{"compound": "scheelite-type hafnium germanate", "method": "r2SCAN", "electron-phonon contribution to the band gap temperature coefficient at room temperature (fixed lattice) [meV/K]": -0.70, "band gap ZPR at fixed lattice parameters [meV]": -580, "vibrational correction to the static bandgap at room temperature without lattice expansion [meV]": -687}